DFT (PBEsol) run on IrZrBa in P4/nmm (remark: doubtful) finished: unscreened plasma frequency along c = 3.100 eV